Compound & Symmetry & Theory & Result \\
\hline
CrB-type CaSi & - & GGA-PBEsol & DOS near E_F (about ±0.2 eV) 0.462 states/eV per atom; direction-averaged ω_p 3.035 eV; product of resistivity and electron mean free path, averaged over directions 23.99 10⁻¹⁶ Ω m² \\
Cd1 Se1 Te2 Zn2 & I-4m2, no. 119 & Stillinger-Weber (force field) & elastic stiffness c44 30.94 GPa; ν (Hill average) 0.313; aggregate compressional wave velocity V_P 3.928 km s⁻¹; v_t (polycrystal) 2.049 km s⁻¹; Debye temperature (elastic) 224.4 K \\